First-principles data

1. zincblende InP (#216): PET-OMat-S (machine-learned potential) unit cell volume 211.6 Å³, number of formula units Z 4, volume per atom 26.46 Å³
2. hexagonal NiEr₂As₂ (#194): DFT (r2SCAN) conventional cell volume (10 atoms) 199.1 Å³
3. triclinic Zr₇FeO₁₆ (#1): DFT (r2SCAN) volume of the unit cell (24 atoms) 269.3 Å³
4. La3Ni3Bi (P63/m): DFT (r2SCAN) unit cell volume 347.1 Å³, number of formula units Z 2